{"formula": "BaCaAu2Ga2", "sg": "P-3m1", "xc": "DFT-r2SCAN", "bulk modulus B [GPa]": 57}
{"formula": "V2Fe4GeSi", "sg": "P4/mmm, no. 123", "xc": "DFT-r2SCAN", "bulk modulus B [GPa]": 194}
{"formula": "HfTi3C2Sb2", "sg": "P3m1, no. 156", "xc": "DFT-r2SCAN", "bulk modulus B [GPa]": 147}
{"formula": "La2Co17 intermetallic", "sg": "R-3m, no. 166", "xc": "DFT-PBEsol", "bulk modulus B [GPa]": 167}
{"formula": "neodymium palladium silicide (NdPd2Si)", "sg": "Pnma, no. 62", "xc": "DFT-r2SCAN", "bulk modulus B [GPa]": 125}
{"formula": "cadmium rhenium oxide (Cd2Re2O7)", "sg": "Fd-3m, no. 227", "xc": "DFT-r2SCAN", "bulk modulus B [GPa]": 178}
{"formula": "manganese nickel germanide (Mn3Ni24Ge5)", "sg": "Pm-3m, no. 221", "xc": "DFT-r2SCAN", "bulk modulus B [GPa]": 199}
{"formula": "hafnium palladium antimonide (Hf3Pd4Sb4)", "sg": "I-42m, no. 121", "xc": "DFT-r2SCAN", "bulk modulus B [GPa]": 115}